First-principles data

[DFT (r2SCAN)] tialite (Al2TiO5): entropy of lattice vibrations at 50 K = 1.6 J/(mol K), entropy of lattice vibrations at 100 K = 14.4 J/(mol K), entropy of lattice vibrations at 200 K = 58.4 J/(mol K), entropy of lattice vibrations at 298 K = 104.0 J/(mol K), entropy of lattice vibrations at 600 K = 215.2 J/(mol K), entropy of lattice vibrations at 1000 K = 310.4 J/(mol K); vs expt.: standard entropy = 109.7 J/(mol K) (298 K)